{"formula": "Al6Ca2Na", "sg": "No. 141", "xc": "r2SCAN", "net magnetic moment [μB per formula unit]": 0.00}
{"formula": "CaBeF4", "sg": "I41/amd", "xc": "r2SCAN+rVV10", "magnetic moment [μB/formula unit]": 0.00}